We ran PET-OMat-S (machine-learned potential) on monoclinic V₇Mo₂ (space group C2/m) and found that its bulk modulus is 185 GPa.

We ran r²SCAN+rVV10 on a tetragonal ZrSiS(001)/monoclinic Sc₂Si₂O₇(110) stack and found that its shortest distance across is 2.90 Å and its interface dipole is -0.10 eV.

When LiCaN (space group Pnma) (at 300 K) is calculated with r2SCAN, the frequency below which heat is carried in 100 nm grains (50%) is 125 cm-1 and the frequency below which heat is carried in 100 nm grains (90%) is 298 cm-1.

We ran r²SCANh on cubic Na₂O (space group Fm3̄m) and found that its static dielectric constant is 6.3. Experimentally, it has a static permittivity of 15 (at 450 MHz).